We ran the study of adsorption in BEEF-vdW (on RPBE's structures) on the (1 1 0) surface of Li2MgIn (#225) and found that its BEEF-vdW ensemble standard deviation of the COOH adsorption energy is 0.38 eV, its BEEF-vdW ensemble uncertainty in the adsorption energy difference between COOH and HCOO is 0.16 eV and its BEEF-vdW ensemble standard deviation of the HCOO adsorption energy is 0.44 eV.